DFT results

According to r2SCAN + SOC, electron transport in ZnCdTeSe (R3m, #160) has a peak thermoelectric power factor per relaxation time at 300 K of 1.3 ×10¹⁰ W/(m K² s), a peak thermoelectric power factor per relaxation time at 600 K of 3.5 ×10¹⁰ W/(m K² s) and a peak thermoelectric power factor per relaxation time at 900 K of 6.4 ×10¹⁰ W/(m K² s).

According to r2SCAN + SOC, holes in Tb(HCO2)3 (R3m, #160) has a peak thermoelectric power factor per relaxation time at 300 K of 50 ×10¹⁰ W/(m K² s), a peak thermoelectric power factor per relaxation time at 600 K of 75 ×10¹⁰ W/(m K² s) and a peak thermoelectric power factor per relaxation time at 900 K of 89 ×10¹⁰ W/(m K² s).

According to r2SCAN + SOC, holes in PtCaTeO6 (P312, #149) (remark: The holes are so heavy that they may hop rather than move in bands, which the calculation assumes) has a peak thermoelectric power factor per relaxation time at 300 K of 14 ×10¹⁰ W/(m K² s), a peak thermoelectric power factor per relaxation time at 600 K of 14 ×10¹⁰ W/(m K² s) and a peak thermoelectric power factor per relaxation time at 900 K of 13 ×10¹⁰ W/(m K² s).

At the HSE06 + SOC level, holes in SrP3 (C2/m, #12) shows a maximum PF/τ at 300 K with a Seebeck coefficient of at least 100 μV/K in magnitude of 6.3 ×10¹⁰ W/(m K² s).

At the HSE06 + SOC level, holes in CaZn2F6 (C2/m) shows a peak thermoelectric power factor per relaxation time at 300 K of 19 ×10¹⁰ W/(m K² s), a peak thermoelectric power factor per relaxation time at 600 K of 31 ×10¹⁰ W/(m K² s) and a peak thermoelectric power factor per relaxation time at 900 K of 36 ×10¹⁰ W/(m K² s).

According to r2SCAN + SOC, electron transport in AlZnAsS (R3m, #160) has a maximum PF/τ at 300 K with a Seebeck coefficient of at least 100 μV/K in magnitude of 1.8 ×10¹⁰ W/(m K² s) and a maximum PF/τ at 600 K with a Seebeck coefficient of at least 100 μV/K in magnitude of 5.0 ×10¹⁰ W/(m K² s).

At the r2SCAN + SOC level, holes in W2ZrO8 (P-3m1, #164) shows a peak thermoelectric power factor per relaxation time at 300 K of 24 ×10¹⁰ W/(m K² s), a peak thermoelectric power factor per relaxation time at 600 K of 30 ×10¹⁰ W/(m K² s) and a peak thermoelectric power factor per relaxation time at 900 K of 30 ×10¹⁰ W/(m K² s).

At the HSE06 + SOC level, electron transport in AuLa4LiO8 (Cmmm, #65) shows a peak thermoelectric power factor per relaxation time at 300 K of 9.4 ×10¹⁰ W/(m K² s), a peak thermoelectric power factor per relaxation time at 600 K of 18 ×10¹⁰ W/(m K² s) and a peak thermoelectric power factor per relaxation time at 900 K of 25 ×10¹⁰ W/(m K² s).

At the r2SCAN + SOC level, holes in Al2SeS2 (I41md) shows a peak thermoelectric power factor per relaxation time at 300 K of 13 ×10¹⁰ W/(m K² s), a peak thermoelectric power factor per relaxation time at 600 K of 16 ×10¹⁰ W/(m K² s) and a peak thermoelectric power factor per relaxation time at 900 K of 17 ×10¹⁰ W/(m K² s).

At the r2SCAN + SOC level, electrons in AgGaTeSe (I212121) (remark: The undoped crystal's own electrons and holes change the coefficient by 10 μV/K or more up to 10¹⁸ per cm³ at 900 K, and the second set's often at heavier doping and lower temperature too. Those values hang on the gap, and on giving electrons and holes the same relaxation time. r2SCAN usually makes a gap too narrow. HSE06 gives these bands a gap of 1.18 eV) shows a maximum PF/τ at 900 K with a Seebeck coefficient of at least 100 μV/K in magnitude of 5.8 ×10¹⁰ W/(m K² s).

According to r2SCAN + SOC, holes in SrBa2SeO6 (Fm-3m, #225) has a peak thermoelectric power factor per relaxation time at 300 K of 34 ×10¹⁰ W/(m K² s), a peak thermoelectric power factor per relaxation time at 600 K of 50 ×10¹⁰ W/(m K² s) and a peak thermoelectric power factor per relaxation time at 900 K of 55 ×10¹⁰ W/(m K² s).

At the r2SCAN + SOC level, electron transport in Ca3AsP (P2_1/c, #14) (remark: The undoped crystal's own electrons and holes change the coefficient by 10 μV/K or more up to 10¹⁸ per cm³ at 900 K, and the second set's often at heavier doping and lower temperature too. Those values hang on the gap, and on giving electrons and holes the same relaxation time. r2SCAN usually makes a gap too narrow. HSE06 gives these bands a gap of 1.48 eV) shows a peak thermoelectric power factor per relaxation time at 300 K of 12 ×10¹⁰ W/(m K² s) and a peak thermoelectric power factor per relaxation time at 900 K of 19 ×10¹⁰ W/(m K² s).

At the r2SCAN + SOC level, holes in CdHg2S3 (Cmc2_1, #36) (remark: The undoped crystal's own electrons and holes change the coefficient by 10 μV/K or more up to 10¹⁸ per cm³ at 600 K and up to 10¹⁹ at 900 K, and the second set's often at heavier doping and lower temperature too. Those values, of which some even have their sign reversed, hang on the gap, and on giving electrons and holes the same relaxation time. r2SCAN usually makes a gap too narrow. HSE06 gives these bands a gap of 1.02 eV) shows a peak thermoelectric power factor per relaxation time at 300 K of 8.9 ×10¹⁰ W/(m K² s), a peak thermoelectric power factor per relaxation time at 600 K of 28 ×10¹⁰ W/(m K² s) and a peak thermoelectric power factor per relaxation time at 900 K of 48 ×10¹⁰ W/(m K² s).

According to r2SCAN + SOC, holes in Zn2TeS (P-4m2, #115) has a maximum PF/τ at 300 K with a Seebeck coefficient of at least 100 μV/K in magnitude of 3.1 ×10¹⁰ W/(m K² s).

At the HSE06 + SOC level, holes in Dion–Jacobson Nb3Ba2CsO10 shows a peak thermoelectric power factor per relaxation time at 300 K of 7.8 ×10¹⁰ W/(m K² s), a peak thermoelectric power factor per relaxation time at 600 K of 21 ×10¹⁰ W/(m K² s) and a peak thermoelectric power factor per relaxation time at 900 K of 36 ×10¹⁰ W/(m K² s).

According to HSE06 + SOC, electron transport in Zr2CaBaO6 (Imm2, #44) has a peak thermoelectric power factor per relaxation time at 300 K of 15 ×10¹⁰ W/(m K² s), a peak thermoelectric power factor per relaxation time at 600 K of 47 ×10¹⁰ W/(m K² s) and a peak thermoelectric power factor per relaxation time at 900 K of 80 ×10¹⁰ W/(m K² s).

At the r2SCAN + SOC level, electron transport in MgCaO2 (Pnma, #62) shows a peak thermoelectric power factor per relaxation time at 300 K of 3.6 ×10¹⁰ W/(m K² s), a peak thermoelectric power factor per relaxation time at 600 K of 12 ×10¹⁰ W/(m K² s) and a peak thermoelectric power factor per relaxation time at 900 K of 22 ×10¹⁰ W/(m K² s).

According to DFT-HSE06, holes in TbTlS2 (R-3m, #166) has a peak thermoelectric power factor per relaxation time at 300 K of 2.8 ×10¹⁰ W/(m K² s), a peak thermoelectric power factor per relaxation time at 600 K of 7.5 ×10¹⁰ W/(m K² s) and a peak thermoelectric power factor per relaxation time at 900 K of 14 ×10¹⁰ W/(m K² s).

At the r2SCAN + SOC level, electron transport in TiBa2Si2O8 (P4bm, #100) shows a peak thermoelectric power factor per relaxation time at 300 K of 7.7 ×10¹⁰ W/(m K² s), a peak thermoelectric power factor per relaxation time at 600 K of 7.4 ×10¹⁰ W/(m K² s) and a peak thermoelectric power factor per relaxation time at 900 K of 5.8 ×10¹⁰ W/(m K² s).

At the r2SCAN + SOC level, holes in MgGa2Te4 (I-4) shows a peak thermoelectric power factor per relaxation time at 300 K of 7.4 ×10¹⁰ W/(m K² s), a peak thermoelectric power factor per relaxation time at 600 K of 21 ×10¹⁰ W/(m K² s) and a peak thermoelectric power factor per relaxation time at 900 K of 35 ×10¹⁰ W/(m K² s).

At the r2SCAN + SOC level, electron transport in PdBi2CaO6 (R3, #146) (remark: The undoped crystal's own electrons and holes change the coefficient by 10 μV/K or more up to 10¹⁸ per cm³ at 900 K, and the second set's often at heavier doping and lower temperature too. Those values hang on the gap, and on giving electrons and holes the same relaxation time. r2SCAN usually makes a gap too narrow. HSE06 gives these bands a gap of 2.23 eV) shows a peak thermoelectric power factor per relaxation time at 300 K of 12 ×10¹⁰ W/(m K² s), a peak thermoelectric power factor per relaxation time at 600 K of 26 ×10¹⁰ W/(m K² s) and a peak thermoelectric power factor per relaxation time at 900 K of 32 ×10¹⁰ W/(m K² s).

At the HSE06 + SOC level, electrons in Ba3CaPdO6 (R-3c) (remark: The electrons are so heavy that they may hop rather than move in bands, which the calculation assumes) shows a peak thermoelectric power factor per relaxation time at 300 K of 15 ×10¹⁰ W/(m K² s), a peak thermoelectric power factor per relaxation time at 600 K of 16 ×10¹⁰ W/(m K² s) and a peak thermoelectric power factor per relaxation time at 900 K of 14 ×10¹⁰ W/(m K² s).

According to HSE06 + SOC, holes in Ti3PtS8 (R-3m, #166) has a maximum PF/τ at 300 K with a Seebeck coefficient of at least 100 μV/K in magnitude of 9.6 ×10¹⁰ W/(m K² s).

At the r2SCAN + SOC level, electrons in FeSi2 (Cmce) (remark: The undoped crystal's own electrons and holes change the coefficient by 10 μV/K or more up to 10¹⁸ per cm³ at 600 K and up to 10¹⁹ at 900 K, and the second set's often at heavier doping and lower temperature too. Those values, of which some even have their sign reversed, hang on the gap, and on giving electrons and holes the same relaxation time. HSE06 gives these bands a gap of 1.60 eV) shows a peak thermoelectric power factor per relaxation time at 300 K of 18 ×10¹⁰ W/(m K² s), a peak thermoelectric power factor per relaxation time at 600 K of 31 ×10¹⁰ W/(m K² s) and a peak thermoelectric power factor per relaxation time at 900 K of 35 ×10¹⁰ W/(m K² s).

At the HSE06 + SOC level, electron transport in AlYGeO5 (Pbam, #55) shows a peak thermoelectric power factor per relaxation time at 300 K of 2.8 ×10¹⁰ W/(m K² s), a peak thermoelectric power factor per relaxation time at 600 K of 7.5 ×10¹⁰ W/(m K² s) and a peak thermoelectric power factor per relaxation time at 900 K of 13 ×10¹⁰ W/(m K² s).

At the HSE06 + SOC level, holes in YSeO3F (P2_1/c, #14) shows a peak thermoelectric power factor per relaxation time at 300 K of 15 ×10¹⁰ W/(m K² s), a peak thermoelectric power factor per relaxation time at 600 K of 21 ×10¹⁰ W/(m K² s) and a peak thermoelectric power factor per relaxation time at 900 K of 21 ×10¹⁰ W/(m K² s).

According to HSE06 + SOC, electron transport in CdSb2 (I4_122, #98) has a peak thermoelectric power factor per relaxation time at 300 K of 2.8 ×10¹⁰ W/(m K² s), a peak thermoelectric power factor per relaxation time at 600 K of 9.6 ×10¹⁰ W/(m K² s) and a peak thermoelectric power factor per relaxation time at 900 K of 19 ×10¹⁰ W/(m K² s).

According to HSE06 + SOC, electron transport in Ca2BN2Cl (Pnma, #62) has a peak thermoelectric power factor per relaxation time at 300 K of 2.7 ×10¹⁰ W/(m K² s) and a peak thermoelectric power factor per relaxation time at 600 K of 7.7 ×10¹⁰ W/(m K² s).

According to r2SCAN + SOC, holes in Ca3GeO (Pnma) (remark: The undoped crystal's own electrons and holes change the coefficient by 10 μV/K or more up to 10¹⁸ per cm³ at 600 K and up to 10¹⁹ at 900 K, and the second set's often at heavier doping and lower temperature too. Those values hang on the gap, and on giving electrons and holes the same relaxation time. r2SCAN usually makes a gap too narrow. HSE06 gives these bands a gap of 0.65 eV) has a maximum PF/τ at 600 K with a Seebeck coefficient of at least 100 μV/K in magnitude of 19 ×10¹⁰ W/(m K² s).

At the HSE06 + SOC level, electron transport in AlYS3 (Pnma, #62) shows a peak thermoelectric power factor per relaxation time at 300 K of 22 ×10¹⁰ W/(m K² s), a peak thermoelectric power factor per relaxation time at 600 K of 48 ×10¹⁰ W/(m K² s) and a peak thermoelectric power factor per relaxation time at 900 K of 63 ×10¹⁰ W/(m K² s).

According to HSE06 + SOC, electron transport in ScKF4 (C2/m, #12) has a peak thermoelectric power factor per relaxation time at 300 K of 6.2 ×10¹⁰ W/(m K² s), a peak thermoelectric power factor per relaxation time at 600 K of 8.8 ×10¹⁰ W/(m K² s) and a peak thermoelectric power factor per relaxation time at 900 K of 13 ×10¹⁰ W/(m K² s).

According to HSE06 + SOC, holes in Ag4CaF6 (P1, #1) (remark: The holes are so heavy that they may hop rather than move in bands, which the calculation assumes) has a peak thermoelectric power factor per relaxation time at 300 K of 9.7 ×10¹⁰ W/(m K² s), a peak thermoelectric power factor per relaxation time at 600 K of 8.7 ×10¹⁰ W/(m K² s) and a peak thermoelectric power factor per relaxation time at 900 K of 7.7 ×10¹⁰ W/(m K² s).